Simulation summary

At the PBEsol with the coupling to phonons level, pyrite-type RhSe2 (Pa-3) shows a Sommerfeld coefficient γ of 10.49 mJ/(mol K²). At the PBEsol with the coupling to phonons level, Ra2Mg (I4/mmm) shows a Sommerfeld coefficient γ of 9.08 mJ/(mol K²). According to PBEsol with the coupling to phonons, cubic Hg4Pt (Im-3m, cubic) has a Sommerfeld coefficient γ of 3.26 mJ/(mol K²). According to PBEsol with the coupling to phonons, Li3IrAl2 (P-3m1) has a Sommerfeld coefficient γ of 9.89 mJ/(mol K²). At the PBEsol with the coupling to phonons level, CaRhBN (P4/nmm) shows a Sommerfeld coefficient γ of 3.13 mJ/(mol K²). At the PBEsol with the coupling to phonons level, orthorhombic CuHfZr (Ima2, orthorhombic) shows a Sommerfeld coefficient γ of 26.52 mJ/(mol K²). At the PBEsol with the coupling to phonons level, trigonal C2OTi6 (P-31m, trigonal) shows a Sommerfeld coefficient γ of 32.70 mJ/(mol K²). According to PBEsol with the coupling to phonons, LaRu2Ga2B (P4/mmm) has a Sommerfeld coefficient γ of 4.07 mJ/(mol K²). According to PBEsol with the coupling to phonons, hexagonal BeHfSi (P6_3/mmc, hexagonal) has a Sommerfeld coefficient γ of 0.99 mJ/(mol K²). According to PBEsol with the coupling to phonons, rhombohedral C2TiW (R-3m, rhombohedral) has a Sommerfeld coefficient γ of 5.05 mJ/(mol K²). According to PBEsol with the coupling to phonons, hexagonal BeCuGe2Li4 (P-6m2, hexagonal) has a Sommerfeld coefficient γ of 3.82 mJ/(mol K²). According to PBEsol with the coupling to phonons, B19 IrMo (Pmma, orthorhombic) has a Sommerfeld coefficient γ of 4.62 mJ/(mol K²).